Computed values

monoclinic La3Ir3Ga2 (P2_1/m), neutral vacancy on the Ir sublattice (8-fold site), 32-atom host supercell by PBEsol → density of electronic states g(E) within roughly 0.4 eV on either side of the Fermi level 0.697 states/eV per atom
hexagonal NiSb(10-10)/C54 RuAl2(101) by r²SCAN+rVV10 → closest atomic contact across the interface 2.64 Å, interfacial dipole shift -0.0497 eV
FeCo7Ir2 (P-1) by r2SCAN → ρλ product along the least favorable axis 12.7 ×10⁻¹⁶ Ω m², charge-current spin polarization P_j 38 %
monoclinic Rb3Ta2AsS11 (Cc) by r²SCAN+rVV10 → shortest S–S bond length 2.07 Å, first-neighbor distance r(Ta–S) 2.22 Å, first-neighbor distance r(As–S) 2.24 Å, first-neighbor distance r(Rb–S) 3.20 Å
CsCuS (Cmcm), +2.4% uniaxial strain along [010] by PBEsol → lowest optical-branch frequency at the BZ center (negative for an imaginary mode) 35.07 cm⁻¹, relative permittivity ε_r (electronic contribution, averaged over directions) 4.391, polarization-averaged long-wavelength refractive index 2.095
rhombohedral RbAuBr2 (R-3m) by r²SCAN+rVV10 → mean Bader charge on rubidium atoms 0.86 e, mean Bader charge on gold atoms 0.16 e, mean Bader charge on bromine atoms -0.51 e
cubic MoCr4Zn (F-43m) by PBEsol (remark: without LO-TO splitting) → top zone-centre optical mode 420 cm⁻¹
rhombohedral Sr2FeRhO6 (R-3), for T = 300 K by r²SCAN+U → grain-interior phonon thermal conductivity parallel to a at 100 nm grain size 2.4 W m-1 K-1, lattice thermal conductivity along the b axis within a single 100 nm grain 2.4 W m-1 K-1, κ_L ∥ c (within one 100 nm grain) 2.9 W m-1 K-1
TmAlB4 (Pbam) by r2SCAN → ħω_p (intraband, unscreened) 4.19 eV, minimum unscreened plasma energy over polarizations 3.28 eV, lowest plasmon excitation energy 19.94 eV, plasmonic quality factor −ε_1/ε_2 at 633 nm 0.06, solar absorptance of an opaque sample 46 %
trigonal Cd3Sn3S4Se2 (P3m1), with the lattice vectors of Pb3Sn3S4Se2 by PET-OMat-S (machine-learned potential) (remark: doubtful: the cells may differ in a second way, such as a distortion that only some of them made, so their differences needn't come from the stated change) → lowest optical-branch frequency at the BZ center (negative for an imaginary mode) -44.10 cm⁻¹
Ta4NbMn (P4/mmm) by r2SCAN → ħω_p (intraband, unscreened) 6.33 eV, minimum unscreened plasma energy over polarizations 3.98 eV, lowest plasmon excitation energy 21.74 eV, plasmonic quality factor −ε_1/ε_2 at 633 nm 0.06, solar absorptance of an opaque sample 36 %, fraction of daylight transmitted by a 10-nm-thick film 19 %
tetragonal YZrAu4 (P4/mmm) by r2SCAN → DOS at the Fermi level (SOC included) 0.30 per eV per atom
amorphous Si0.83Zr0.17O2 by r2SCAN (remark: a learned potential made the glass) → ε_s 5.142
triclinic Ta2Nb2GeP7 (P1) by SCAN → density of electronic states g(E) within roughly 0.4 eV on either side of the Fermi level 0.311 states/eV per atom
tetragonal RhCuAl2 (P4/mmm) by BEEF-vdW (remark: without LO-TO splitting) → top zone-centre optical mode 349 cm⁻¹
Ca2Au2Ga3Al (Cm), at 4 GPa by r2SCAN → density of electronic states g(E) within roughly 0.2 eV on either side of the Fermi level 0.276 states/eV per atom
tetragonal Mn3FeNi2 (P4/mmm), (110) in-plane biaxial strain of -3% by MEAM (force field) (remark: without LO-TO splitting) → top zone-centre optical mode 346 cm⁻¹
triclinic RbAuI6 (P-1) by r²SCAN+rVV10 → ⟨V_Bader⟩(Rb) 30.1 Å^3, ⟨V_Bader⟩(Au) 25.1 Å^3, ⟨V_Bader⟩(I) 45.1 Å^3
tetragonal Li2PdH4 (I4/mmm) by HSE06 → calculated minimum direct band gap 3.35 eV, calculated SOC-corrected band gap 2.35 eV
orthorhombic SrTi3O4 (Ama2) by r²SCAN+U → maximum on-site magnetic moment 0.71 μB, J_s 0.00 T
orthorhombic PbYCuTe3 (Cmcm) by r²SCAN+rVV10 → first-neighbor distance r(Cu–Te) 2.63 Å, first-neighbor distance r(Y–Te) 3.04 Å, first-neighbor distance r(Pb–Te) 3.27 Å
monoclinic Li4Sr3SnGeN6 (Cm) by HSE06+BSE → refractive index at 589 nm including excitonic effects 2.537
monoclinic BaMg3Al (P2_1/m) by r2SCAN → bulk modulus B 28 GPa
tetragonal Zr2TiAgN (P4/mmm) by r2SCAN → mean atomic volume 16.6 Å^3/atom